First-principles data

Q: What does PET-OMat-S (machine-learned potential) give for AlCoPtNi (Pmmm)?
A: The unit cell volume (4 atoms) is 50.59 Å³.

Q: What does DFT (PBEsol) give for rhombohedral BeZn3S2Se2 (R3m)?
A: The unit cell volume (hexagonal axes) is 465.5 Å³, the number of formula units Z is 3 and the volume per atom is 19.39 Å³.